DFT results

La4MgSn12 in Im-3m | DFT (r2SCAN) | reflectance at 450 nm: 66 % | reflectance at 550 nm: 65 % | reflectance at 633 nm: 67 % | reflectance at 650 nm: 68 %
NaCa2BiCl8 in P2/m, no. 10 | r²SCAN+rVV10 | hole effective mass at 12° from [10−1]: 1.3 m0 | hole effective mass at 15° from [101]: 2.3 m0 | effective mass of holes in the b direction: 4.0 m0
Ca8Zn3Ag in P422 | PET-MAD-S 1.6 (machine-learned potential) | lowest ω_opt(Γ) (< 0 if imaginary): 26.37 cm⁻¹
CoAgTe4 in P2/m, no. 10, at 0.5 GPa | SevenNet-l3i5 (machine-learned potential) | lowest ω_opt(Γ) (< 0 if imaginary): 46.43 cm⁻¹
Ti5CN4 in R-3m, no. 166 | DFT (r2SCAN) | dimensionless electron–phonon coupling (EPC) strength λ: 0.65 | relative contribution of the three lowest phonon branches to λ: 29 % | superconducting transition temperature: 8.1 K | anisotropic superconducting transition temperature: 8.4 K | McMillan superconducting critical temperature: 9.0 K | critical temperature T_c estimated with the Allen–Dynes equation: 9.2 K
Sc2MnAg in P4/mmm, no. 123 | DFT (r2SCAN) | bulk modulus B_0: 74 GPa
SnTeSe4 in C2/m, no. 12 | HSE06+D3(BJ) | cell volume per atom: 25.0 Å3/atom
TiN(001) on La2SiO5(100) (X1 oxyorthosilicate structure) | r²SCAN+rVV10 | interfacial separation: 2.15 Å
tetragonal BaO2 | DFT (r2SCAN) | net magnetic moment μ: 0.00 Bohr magnetons per atom
ScZrGa in I4mm, no. 107 | OFR2 | electronic density of states near the Fermi level (within about 0.2 eV): 0.693 states/eV per atom | ⟨v_F⟩: 3.403 10⁵ m/s
ordered ScMg0.8Zn0.2 in P4/mmm, no. 123 | DFT (r2SCAN) | Sc 3d orbital occupancy per atom: 2.1 | occupied Sc 3d band center relative to the Fermi level: -1.00 eV | Zn 3d orbital occupancy per atom: 9.9 | occupied Zn 3d band center relative to the Fermi level: -7.14 eV
YAgOSe in P4/nmm, no. 129 | DFT (r2SCAN) | absolute value of eQV_zz/h at the oxygen nucleus: 0.253 MHz | highest O NQR frequency: 0.076 MHz | EFG tensor eigenvalue V_zz for Se: 12.7 ×10²¹ V/m² | EFG asymmetry (Se): 0.00
Ca2RhPdP2 in Pmc21 | DFT (r2SCAN) | mean net atomic charge of Ca from Bader analysis: 1.43 e | mean net atomic charge of Rh from Bader analysis: -0.63 e | mean net atomic charge of Pd from Bader analysis: -0.59 e | mean net atomic charge of P from Bader analysis: -0.83 e
Sr4IrO6 in R-3c, (10-11) surface, ending in O over 2 Sr, from the bulk band edges | hybrid DFT (HSE06) | E_vac − E_VBM: 2.88 eV
tetragonal CdZnTe2 (112) [zincblende (110)] with a tetragonal TaRu (101) overlayer | r²SCAN+rVV10 | smallest cross-interface atomic separation: 2.48 Å | interface dipole potential step ΔV: 0.81 eV
Pd7ZnSb2Te2 in I4/mmm, no. 139 | DFT (r2SCAN) | EFG tensor eigenvalue V_zz for Zn: 0.21 ×10²¹ V/m² | EFG asymmetry (Zn): 0.00 | absolute value of eQV_zz/h at the zinc nucleus: 0.632 MHz | highest Zn NQR frequency: 0.189 MHz | EFG tensor eigenvalue V_zz for Sb: -19.2 ×10²¹ V/m² | EFG asymmetry (Sb): 0.00